Calculated properties

Sr2IrPtIn4 intermetallic (space group Amm2) was studied in r²SCAN, where its unit cell volume equals 390.9 Å³ and its number of formula units Z equals 2.

Mg4ZnCd3In4 intermetallic (space group P-43m) was studied in HSEsol, where its unit cell volume equals 284.2 Å³ and its number of atoms in the cell equals 12.

Sr2Ti3O8 (space group C2/m) was studied in r²SCANh, where its unit cell volume equals 343.5 Å³ and its number of atoms in the cell equals 26.

Within PET-OMAD-S (machine-learned potential), α-W is found to have a volume of the unit cell of 31.41 Å³, a number of atoms in the cell of 2 and a volume per atom of 15.71 Å³.

Within GGA-PBEsol, Ga2Ag2Se3S (space group C2) is found to have a unit-cell volume (16 atoms) of 372.8 Å³.

Sr2Pt4GaAl3 intermetallic (space group P-4m2) was studied in r²SCAN, where its conventional cell volume (10 atoms) equals 197.3 Å³.

Co2HfSi2 (cobalt hafnium silicide) (space group I4/mmm) was studied in MACE-MPA-0 (machine-learned potential), where its volume of the unit cell (Z = 2) equals 134.9 Å³.

Within PET-OMat-S (machine-learned potential), Ti4Co3IrP4 (space group P-43m) is found to have a unit cell volume of 170.6 Å³, a number of atoms in the cell of 12 and a volume per atom of 14.21 Å³.